Crystal  Symmetry  Method  Result
NiRhSe6  P-1  r2SCAN  mean atoms-in-molecules (AIM) basin volume for Ni 14.8 Å3; mean atoms-in-molecules (AIM) basin volume for Rh 15.2 Å3; mean atoms-in-molecules (AIM) basin volume for Se 25.7 Å3
orthorhombic ZrTi2Nb  Pmma  r2SCAN  mean atoms-in-molecules (AIM) basin volume for Zr 21.0 Å3; mean atoms-in-molecules (AIM) basin volume for Ti 15.2 Å3; mean atoms-in-molecules (AIM) basin volume for Nb 24.7 Å3
hexagonal Mo4InGaC2  P-6m2  r2SCAN  mean atoms-in-molecules (AIM) basin volume for Mo 14.2 Å3; mean atoms-in-molecules (AIM) basin volume for In 19.9 Å3; mean atoms-in-molecules (AIM) basin volume for Ga 16.3 Å3; mean atoms-in-molecules (AIM) basin volume for C 9.3 Å3
hexagonal La3Ir2PdSn3  P-62m  r2SCAN  mean atoms-in-molecules (AIM) basin volume for La 21.1 Å3; mean atoms-in-molecules (AIM) basin volume for Ir 27.0 Å3; mean atoms-in-molecules (AIM) basin volume for Pd 21.6 Å3; mean atoms-in-molecules (AIM) basin volume for Sn 23.6 Å3
tetragonal Hf2TiPt4Sb4  I-42m  r2SCAN  mean atoms-in-molecules (AIM) basin volume for Hf 14.1 Å3; mean atoms-in-molecules (AIM) basin volume for Ti 10.8 Å3; mean atoms-in-molecules (AIM) basin volume for Pt 26.1 Å3; mean atoms-in-molecules (AIM) basin volume for Sb 25.7 Å3
Rb2NbSBr5  I4mm  r2SCAN+rVV10  mean atoms-in-molecules (AIM) basin volume for Rb 28.1 Å3; mean atoms-in-molecules (AIM) basin volume for Nb 12.3 Å3; mean atoms-in-molecules (AIM) basin volume for S 33.2 Å3; mean atoms-in-molecules (AIM) basin volume for Br 35.8 Å3
monoclinic MgTi2S4  C2/m  r2SCAN  mean atoms-in-molecules (AIM) basin volume for Mg 5.6 Å3; mean atoms-in-molecules (AIM) basin volume for Ti 9.5 Å3; mean atoms-in-molecules (AIM) basin volume for S 26.0 Å3
Zr3Co2Au3  P-62m  r2SCAN  mean atoms-in-molecules (AIM) basin volume for Zr 13.4 Å3; mean atoms-in-molecules (AIM) basin volume for Co 15.6 Å3; mean atoms-in-molecules (AIM) basin volume for Au 22.3 Å3
tetragonal HfZrAuIn  P4mm  r2SCAN  mean atoms-in-molecules (AIM) basin volume for Hf 16.4 Å3; mean atoms-in-molecules (AIM) basin volume for Zr 16.7 Å3; mean atoms-in-molecules (AIM) basin volume for Au 23.9 Å3; mean atoms-in-molecules (AIM) basin volume for In 24.8 Å3
orthorhombic YMg5Ir2  Immm  r2SCAN  mean atoms-in-molecules (AIM) basin volume for Y 17.7 Å3; mean atoms-in-molecules (AIM) basin volume for Mg 8.5 Å3; mean atoms-in-molecules (AIM) basin volume for Ir 51.5 Å3
orthorhombic MnFe14Ga  Cmmm  r2SCAN  mean atoms-in-molecules (AIM) basin volume for Mn 11.5 Å3; mean atoms-in-molecules (AIM) basin volume for Fe 11.9 Å3; mean atoms-in-molecules (AIM) basin volume for Ga 13.3 Å3
orthorhombic Y3Ni4Sn4  Immm  r2SCAN  mean atoms-in-molecules (AIM) basin volume for Y 16.6 Å3; mean atoms-in-molecules (AIM) basin volume for Ni 18.1 Å3; mean atoms-in-molecules (AIM) basin volume for Sn 26.1 Å3